{"compound": "calcium aluminum tin oxide (Ca2Al2Sn2O9)", "space_group": "Pbcn", "method": "r²SCAN", "electronic permittivity": 3.37, "ionic permittivity": 6.12, "refractive index": 1.84, "birefringence": 0.056, "reflectance below the gap": 0.087, "electronic polarisability [Å³ per formula unit]": 19.4}
{"compound": "M'-type YTaO4", "method": "r²SCAN", "electronic permittivity": 4.30, "ionic permittivity": 11.5, "refractive index": 2.07, "birefringence": 0.087, "reflectance below the gap": 0.122, "electronic polarisability [Å³ per formula unit]": 9.21}